{"compound": "magnesium palladium arsenide (MgPdAs)", "space_group": "I4/mmm", "method": "DFT-r2SCAN", "α²F-weighted log-average phonon energy from r2SCAN [meV]": 14.5, "r2SCAN product λ⟨ω²⟩ of EPC constant and mean square phonon frequency [meV²]": 84}